Calculated properties

[DFT-r2SCAN] BeCdHgTe₃ (P3m1): volume of the unit cell (6 atoms) = 186.2 Å³, volume per atom = 31.03 Å³
[DFT-r2SCAN] InAlSbAs (Pmm2): volume of the unit cell = 114.9 Å³, number of atoms in the cell = 4
[DFT-PBEsol] AuCsF₄Rb₂ (Imm2): volume of the unit cell = 345.9 Å³, number of formula units Z = 2
[DFT-PBEsol] ordered In₀.₄Ga₀.₆N (C2): volume of the unit cell = 257.0 Å³, number of atoms in the cell = 20
[HSE12] Co₃CuNb₂ (R3̄m): volume of the unit cell (hexagonal axes) = 227.6 Å³, number of atoms in the cell = 18, volume per atom = 12.65 Å³
[DFT-HSE06] GdAgTe2 (P-421m): volume of the unit cell (Z = 2) = 244.6 Å³
[DFT (LDA)] La3AlO (Pm-3m): volume of the unit cell (5 atoms) = 119.6 Å³
[DFT-r2SCAN] Cd3Zn2Se5 (Cm): volume of the unit cell = 524.4 Å³, number of atoms in the cell = 20
[DFT-HSE06] CsRbAgAs (P21/m): volume of the unit cell = 286.2 Å³, number of atoms in the cell = 8, volume per atom = 35.78 Å³
[DFT-r2SCAN] Cr₅RbSe₆Te₂ (C2/m): volume of the unit cell = 666.4 Å³, number of atoms in the cell = 28
[rev-vdW-DF2] TlNbOBr4 (C2): volume of the unit cell = 380.8 Å³, number of atoms in the cell = 14
[r²SCAN+rVV10] BaBr₄Zn (I4₁/a): volume of the unit cell = 770.4 Å³, number of atoms in the cell = 24, volume per atom = 32.10 Å³